{"compound": "orthorhombic CaAu₂Al", "space_group": "Pnma", "method": "HISS", "electronic DOS in a window of about ±0.4 eV centered on the Fermi energy [states/eV per atom]": 0.262}